Computed values

When wurtzite-derived GeMgN2(210) surface is calculated with DFT-r2SCAN, the surface energy per unit area is 2.0 J/m^2.
We ran DFT-PBEsol on orthorhombic BCr(130) surface (spin-unpolarized) and found that its surface energy per unit area is 3.6 J/m^2.
When a (110) slab of YZr2Ga intermetallic in #63 (thickness t = 12.5 Å) is calculated with DFT-HSE06 (remark: doubtful: it includes the strain energy of another functional's geometry), the surface energy per unit area is 1.6 J/m^2.
When S2SiY3(011) surface in #71 (outermost layer half a layer of Y, subsurface S, Y and Si) is calculated with DFT-r2SCAN, the surface energy per unit area is 1.3 J/m^2.
We ran DFT-r2SCAN on a (10-10) slab of LaAuIn intermetallic in #189 (outermost layer La, subsurface Au) and found that its surface energy per unit area is 1.1 J/m^2.
When a (11-20) slab of Co2NiCu3 intermetallic in #156 (thickness t = 4.9 Å) is calculated with DFT-PBEsol, the surface energy per unit area is 2.3 J/m^2.
We ran DFT-r2SCAN on the (10-11) surface of hexagonal InGaO3 in P63/mmc (ending in half a plane of In over 2 O) and found that its surface energy per unit area is 1.5 J/m^2.
We ran DFT-r2SCAN on F4Ga2O(10-1) surface in #14 and found that its surface energy per unit area is 0.6 J/m^2.
We ran DFT-r2SCAN on BaLaMgO6Ru(311) surface in #216 (remark: may be polar) and found that its surface energy per unit area is 1.3 J/m^2.
When the (601) surface of Ag6Ga5 in Cm is calculated with DFT-r2SCAN, the surface energy per unit area is 0.6 J/m^2.
When Be2GeP4Sn(211) surface in #82 is calculated with DFT-r2SCAN (remark: may be polar), the surface energy per unit area is 1.2 J/m^2.
We ran DFT-r2SCAN on a (010) slab of MnFe3Al2 intermetallic in #65 (outermost layer FeAl, subsurface MnFe) and found that its surface energy per unit area is 1.8 J/m^2.
We ran DFT-r2SCAN on pyrochlore La2O7Zr2(331) surface and found that its surface energy per unit area is 1.2 J/m^2.
We ran DFT-r2SCAN on a (201) slab of beryllium gallium oxide (BeGa2O4) in #62 and found that its surface energy per unit area is 1.6 J/m^2.
When the (110) surface of Sc2RhIr11Sn2B2 in Cm is calculated with DFT-r2SCAN, the surface energy per unit area is 2.4 J/m^2.
When a (001) slab of zirconium gold carbide (Zr2AuC) in #63 (thickness t = 9.3 Å) is calculated with DFT-PBEsol, the surface energy per unit area is 1.8 J/m^2.
We ran r2SCAN+rVV10 on a (30-1) slab of (C2H6)(CH4)(HCl)2(PBrF2) in #1 and found that its surface energy per unit area is 0.1 J/m^2.
We ran DFT-PBEsol on a (10-10) slab of Sc2HfZn6 intermetallic in #191 (thickness t = 12.9 Å) and found that its surface energy per unit area is 1.7 J/m^2.
When a (100) slab of BaSr3Pd intermetallic in #107 (thickness t = 9.1 Å) is calculated with PET-OMAD-S (machine-learned potential), the surface energy per unit area is 0.3 J/m^2.
We ran r2SCAN+rVV10 on the (33-1) surface of InAl2Sb3 in Cc and found that its surface energy per unit area is 0.7 J/m^2.
When a (010) slab of Ru5Pt2 intermetallic in #71 (thickness t = 9.5 Å) is calculated with DFT-PBEsol, the surface energy per unit area is 3.1 J/m^2.
We ran DFT-r2SCAN on the (100) surface of Cs6ZnTl6Ge6 in Pa-3 and found that its surface energy per unit area is 0.1 J/m^2.
We ran DFT-r2SCAN on a (001) slab of Sc2Mo intermetallic in #11 and found that its surface energy per unit area is 0.9 J/m^2.
When a (10-11) slab of V3Mn2Al2 intermetallic in #166 (thickness t = 7.0 Å) is calculated with PET-OMat-S (machine-learned potential), the surface energy per unit area is 2.8 J/m^2.
We ran DFT-r2SCAN on a (110) slab of cadmium aluminum oxide (Cd2Al2O5) in #46 and found that its surface energy per unit area is 1.3 J/m^2.
We ran r2SCAN+D3(BJ)-ATM on a (110) slab of Ta4Rh intermetallic in #87 (thickness t = 15.1 Å) and found that its surface energy per unit area is 3.8 J/m^2.
We ran DFT-r2SCAN on a (10-11) slab of ThZr2Fe9 intermetallic in #166 and found that its surface energy per unit area is 2.3 J/m^2.
We ran DFT-r2SCAN on a (01-11) slab of magnesium gallium nitride (MgGa2N2) in #156 (remark: may be polar) and found that its surface energy per unit area is 1.3 J/m^2.
We ran DFT-r2SCAN on the (02-3) surface of Y8BiSc7O24 in P-1 and found that its surface energy per unit area is 1.2 J/m^2.
When a (10-11) slab of ScRh2In intermetallic in #194 is calculated with DFT-r2SCAN, the surface energy per unit area is 1.4 J/m^2.
When a (010) slab of barium manganese oxide (Ba4Mn3O10) in #64 is calculated with DFT-r2SCAN, the surface energy per unit area is 0.7 J/m^2.
When the (101) surface of Ni4B3 in Pnma (no spin) is calculated with DFT-PBEsol, the surface energy per unit area is 2.5 J/m^2.